Simulation summary

* Mo9H11 (R-3m): DFT (r2SCAN) total magnetic moment 0.00 μB per formula unit
* HfTiPd6 (P63/mmc): DFT (r2SCAN) total magnetic moment 0.00 μB/formula unit
* LaMgNi8B2 (P6/mmm): DFT (r2SCAN) magnetic moment 0.00 μB/formula unit
* full-Heusler Co2TiSi: DFT (r2SCAN) total magnetic moment 2.0 μB per formula unit
* MoBr2F2 (Cmce): r2SCAN+U+rVV10 net magnetic moment 0.00 μB per formula unit
* Nb5Si2 (Cmmm): DFT (r2SCAN) net magnetisation 0.00 μB per formula unit
* Ba(N3)2 (P21/m): DFT (r2SCAN) net magnetisation 0.00 μB per formula unit
* CaAcSb2 (P63/mmc): DFT (r2SCAN) total magnetic moment 0.00 μB per formula unit
* KNaMn2F6 (P21/m): DFT (r2SCAN) magnetic moment 0.00 μB/formula unit
* NiCrO4 (C2/m): DFT (LDA) total magnetic moment 1.93 μB per formula unit
* rhombohedral Al4C3 (R-3m): hybrid DFT (HSE06) total magnetic moment 0.00 μB/formula unit
* LaTa7O19 (Amm2): DFT (r2SCAN) magnetic moment 0.00 μB per formula unit
* ZrCo2In (Fm-3m): rev-vdW-DF2+SOC (remark: other calculations of this phase find no net moment) net magnetic moment 1.01 μB/formula unit
* Y2Co3Ru (P63/mmc): DFT (r2SCAN) net magnetic moment 0.00 μB per formula unit
* EuY3S4 (Pmmm): DFT (r2SCAN) magnetic moment 0.00 μB per formula unit
* SiONH (Ima2): DFT (PBE) total spin moment 0.00 μB per formula unit
* HfZr2 (P6/mmm): DFT (r2SCAN) total spin moment 0.00 μB per formula unit
* Mn6RuPtN2 (P4/mmm): DFT (LDA) (remark: doubtful; another spin order may be lower) net magnetic moment 11.08 μB per formula unit
* ilmenite-type ZnTiO3 (R-3): rev-vdW-DF2 total magnetic moment 0.00 μB per formula unit
* Ni8N (Fm-3m): DFT (PBEsol) net magnetic moment 2.29 μB per formula unit
* TiIrBr6 (C2/c): hybrid DFT (HSE06) (remark: another spin order may be lower) total spin moment 1.00 μB per formula unit
* Ta2Fe2O6F (Imma): PBE+U total magnetic moment 0.00 μB/formula unit
* baddeleyite TiO2: DFT (r2SCAN) net moment m per formula unit 0.00 μ_B
* zinc-blende MgSe: hybrid DFT (HSE06) total spin moment 0.00 μB per formula unit
* Co3Pd (Immm): DFT (r2SCAN) (remark: another spin order may be lower) net moment m per formula unit 6.13 μ_B
* KGaH2 (Pnma): DFT (r2SCAN) net moment 0.00 μB/formula unit
* NiPt4Ag (P4/mmm): DFT (r2SCAN) net magnetic moment 1.87 μB/formula unit
* Hf4Ti3 (P63/m): DFT (r2SCAN) total magnetic moment 0.00 μB/formula unit
* LaMg2H7 (P41212): r2SCANh total magnetic moment per formula unit 0.00 μB
* LiMnVF6 (P42nm): hybrid DFT (HSE06) (remark: the magnetic order is undecided) magnetic moment per formula unit 3.00 μB
* NbCoIr2 (Amm2): DFT (r2SCAN) total magnetic moment per formula unit 0.00 μB
* Li2Pd2H3 (P4/mmm): DFT (r2SCAN) net moment m per formula unit 0.00 μ_B